Calculated properties

| Crystal | Space group | Method | Result |
|---|---|---|---|
| F1 La2 N1 | R-3m, no. 166 | r2SCAN meta-GGA | Bader volume averaged over La sites 22.6 Å3; Bader volume averaged over N sites 14.7 Å3; Bader volume averaged over F sites 13.3 Å3 |
| Ga1 Nb1 Ti1 | P6$_3$/mmc, no. 194 | r2SCAN meta-GGA | Bader volume averaged over Ti sites 11.2 Å3; Bader volume averaged over Nb sites 17.9 Å3; Bader volume averaged over Ga sites 19.6 Å3 |
| Au1 La1 Pd1 Y1 | F-43m, no. 216 | r2SCAN meta-GGA | Bader volume averaged over La sites 21.6 Å3; Bader volume averaged over Y sites 16.6 Å3; Bader volume averaged over Pd sites 28.1 Å3; Bader volume averaged over Au sites 30.2 Å3 |
| Cs2GeO2 | P-1 | r²SCAN+rVV10 | Bader volume averaged over Cs sites 34.5 Å3; Bader volume averaged over Ge sites 23.7 Å3; Bader volume averaged over O sites 16.5 Å3 |
| Ba1 Bi2 O4 | C2/m, no. 12 | r²SCAN+rVV10 | Bader volume averaged over Ba sites 23.2 Å3; Bader volume averaged over Bi sites 23.6 Å3; Bader volume averaged over O sites 15.4 Å3 |
| La3 O12 Sr1 Ti4 | P1, no. 1 | r²SCAN+U | Bader volume averaged over Sr sites 15.7 Å3; Bader volume averaged over La sites 17.6 Å3; Bader volume averaged over Ti sites 7.5 Å3; Bader volume averaged over O sites 12.5 Å3 |
| S2 Te1 Ti2 | P2$_1$/m, no. 11 | r2SCAN meta-GGA | Bader volume averaged over Ti sites 10.1 Å3; Bader volume averaged over Te sites 33.0 Å3; Bader volume averaged over S sites 24.1 Å3 |
| B1 In1 Pt1 Rh2 | P4/mmm, no. 123 | r2SCAN meta-GGA | Bader volume averaged over Rh sites 16.0 Å3; Bader volume averaged over Pt sites 18.3 Å3; Bader volume averaged over In sites 15.1 Å3; Bader volume averaged over B sites 5.8 Å3 |